First-principles data

CsHoF4 in P4/mmm, tetragonal; r²SCAN+rVV10 (remark: 4f moments left out); net magnetic moment: 0.00 μB/formula unit
CoFeP4O12 in C2/c; r²SCAN+U; net magnetic moment: 0.00 μB/formula unit